Calculated properties

Rb2AuCuSe2 (space group C2/m)
functional: r²SCAN+D3(BJ)-ATM+SOC
formation energy: -0.82 eV atom⁻¹

ScIr3B4 (space group P63/m)
functional: DFT-r2SCAN
formation energy: -0.63 eV atom⁻¹

Zr5Mn4In (space group P4/mmm)
functional: DFT-r2SCAN
formation energy: -0.10 eV atom⁻¹

MgCu2SiS2Se2 (space group Fmm2)
functional: DFT-PBEsol
formation energy: -0.63 eV atom⁻¹

Nb3Mo13 (space group Amm2)
functional: PET-MAD-S 1.6 (machine-learned potential)
formation energy: -0.05 eV atom⁻¹

Pb6HfO8 (space group Fm-3m)
functional: DFT-PBEsol
formation energy: -1.45 eV atom⁻¹

Ti3Ga7 (space group C2/m)
functional: DFT-PBEsol
formation energy: -0.46 eV atom⁻¹

Sc4SnPTe2 (space group P2/m)
functional: DFT-PBEsol
formation energy: -1.16 eV atom⁻¹